Computed values

## BiB₂O₄F [#145]
DFT-r2SCAN results
maximum longitudinal piezoelectric coefficient e_33*: 1.33 C/m2
maximum longitudinal piezoelectric strain coefficient: 5.8 pC/N
largest shear piezoelectric strain coefficient: 8.5 pC/N
hydrostatic piezoelectric strain coefficient (magnitude): 7.0 pC/N
largest longitudinal open-circuit electric field per unit uniaxial stress: 48.7 mV m/N
highest thickness coupling coefficient k_t²: 6.9 %

## AlPO4 [I-4]
DFT-r2SCAN results
maximum longitudinal piezoelectric coefficient e_33*: 0.22 C/m2
maximum longitudinal piezoelectric strain coefficient: 4.2 pC/N
largest shear piezoelectric strain coefficient: 9.5 pC/N
hydrostatic piezoelectric strain coefficient (magnitude): 0.0 pC/N
largest longitudinal open-circuit electric field per unit uniaxial stress: 124 mV m/N
highest thickness coupling coefficient k_t²: 2.5 %